First-principles data

When monoclinic RbTlOsCl6 in C2, #5 is calculated with HSE, the calculated electronic band gap is 1.56 eV.
We ran r²SCAN on cubic TaNb6Pd in Pm-3, #200 and found that its DOS at E_F with SOC is 1.49 per eV per atom.
When cubic MgCd3Te4 in Pm-3m, #221 is calculated with r²SCAN, the enthalpy of formation is -0.54 eV per atom.
We ran r2SCAN+U shifted to the HSE06 gap on tetragonal Zn2VO(PO4)2 in I4cm, #108 and found that its static index of refraction (electronic only) is 1.67, its high-frequency relative permittivity is 2.80, its n at 589 nm is 1.69, its static electronic birefringence is 0.087, its optical birefringence at 589 nm is 0.092 and its Abbe number (ν_d) is 54.
We ran HSE on K3Y2TiS6 in C2/m and found that its calculated electronic band gap is 2.24 eV.
When rhombohedral Fe4CoGe2 in R-3m, #166 is calculated with r²SCAN, the d ln M/d ln V is 1.12 and the bulk modulus of elasticity is 132 GPa.
We ran r²SCAN on ScHfInAl in P4mm and found that its saturation magnetization is 0.081 T and its spin polarization at the Fermi level is 28 %.
We ran r²SCAN on YScPt4In2 in P-6m2 and found that its interband part of Im ε(ω) at a photon energy of 0.5 eV is 84, its interband part of Im ε(ω) at a photon energy of 0.75 eV is 43, its interband part of Im ε(ω) at a photon energy of 1 eV is 25, its interband part of Im ε(ω) at a photon energy of 1.25 eV is 18, its interband part of Im ε(ω) at a photon energy of 1.5 eV is 16 and its interband part of Im ε(ω) at a photon energy of 2 eV is 12.
We ran r²SCAN on cubic NaBa4Sb3O12 in Im-3m, #229 and found that its enthalpy of formation is -2.37 eV per atom.
When a Pd(111)/Pd3Sn(111) stack is calculated with r2SCAN+rVV10, the work of interfacial separation is 3.55 J m⁻², the shortest interatomic distance across the interface is 2.74 angstrom and the ΔΦ (Pd relative to Pd3Sn) is 0.528 eV.
When a N_S center in monoclinic Si2SeS3 in Cm, #8 (Wyckoff position 2a (0.62, 0, 0.32)) is calculated with r2SCAN+rVV10 with HSE06 band edges (remark: further charges may be stable), the E_ZPL (electron capture, initial charge 0) is 1.87 eV, the structural relaxation energy after a defect of charge 0 captures an electron is 0.73 eV, the mean energy of the phonons coupled to electron capture by a center of charge 0 is 53 meV, the lower-bound Huang-Rhys factor for capture of an electron by the defect with charge 0 is 13.9, the classical barrier height E_b for radiationless electron capture at defect charge 0 is 0.44 eV and the vertical emission energy for radiative electron capture by the 0 state is 1.14 eV.
When orthorhombic NaAg3F4 in Pmmn, #59 is calculated with r2SCAN shifted to the HSE06 gap, the static index of refraction (electronic only) is 1.70, the high-frequency relative permittivity is 2.90, the n at 589 nm is 1.76, the static electronic birefringence is 0.043, the optical birefringence at 589 nm is 0.057 and the direct optical absorption onset E_onset at 1 μm⁻¹ is 2.89 eV.